Within r2SCAN, orthorhombic Sn3Pt3ScLu2Li3 in Imm2, No. 44 is found to have a unit cell volume (24 atoms) of 425.4 Å³.
monoclinic HgCdSeTe in Pm, No. 6 was studied in HSE06, where its unit cell volume equals 257.7 Å³ and its number of formula units Z equals 2.
trigonal FeV2 in P-3m1, No. 164 was studied in optB88-vdW, where its volume of the unit cell equals 72.81 Å³ and its number of formula units Z equals 2.
Within PBEsol, tetragonal GaNi6Mn in P4/mmm, No. 123 is found to have a cell volume (Z = 1) of 86.88 Å³.